{"formula": "rutile ZnF2", "xc": "DFT (LDA)", "unit-cell volume [Å³]": 67.07, "number of formula units Z": 2}
{"formula": "BiInSb2Te6", "sg": "Pm, no. 6", "xc": "SevenNet-0+D3(BJ) (machine-learned potential)", "unit-cell volume [Å³]": 315.5, "number of formula units Z": 1, "volume per atom [Å³]": 31.55}